{"compound": "C10H10Br2Cl6N2Sn", "space_group": "P2_1/c", "system": "119Sn nuclear gamma resonance (NGR) spectrum", "method": "r2SCAN+rVV10", "Sn Mössbauer isomer shift with respect to CaSnO3 or SnO2 [mm/s]": 0.67, "quadrupole splitting ΔE_Q of Sn [mm/s]": -0.28, "EFG tensor eigenvalue V_zz for Sn [×10²¹ V/m²]": 3.32, "η_Q(Sn)": 0.33}
{"compound": "Y2MgSnO6", "space_group": "R3", "system": "119Sn nuclear gamma resonance (NGR) spectrum", "method": "DFT-r2SCAN", "Sn Mössbauer isomer shift with respect to CaSnO3 or SnO2 [mm/s]": 0.14, "quadrupole splitting ΔE_Q of Sn [mm/s]": -0.14, "EFG tensor eigenvalue V_zz for Sn [×10²¹ V/m²]": 1.71, "η_Q(Sn)": 0.00}
{"compound": "Ga2AlSn", "space_group": "R-3m", "system": "119Sn nuclear gamma resonance (NGR) spectrum", "method": "DFT-r2SCAN", "Sn Mössbauer isomer shift with respect to CaSnO3 or SnO2 [mm/s]": 2.42, "quadrupole splitting ΔE_Q of Sn [mm/s]": 0.64, "EFG tensor eigenvalue V_zz for Sn [×10²¹ V/m²]": -7.72, "η_Q(Sn)": 0.00}
{"compound": "BaIr4In2Sn4", "space_group": "I-42m", "system": "119Sn nuclear gamma resonance (NGR) spectrum", "method": "DFT-r2SCAN", "Sn Mössbauer isomer shift with respect to CaSnO3 or SnO2 [mm/s]": 1.81, "quadrupole splitting ΔE_Q of Sn [mm/s]": 2.30, "EFG tensor eigenvalue V_zz for Sn [×10²¹ V/m²]": -27.7, "η_Q(Sn)": 0.11}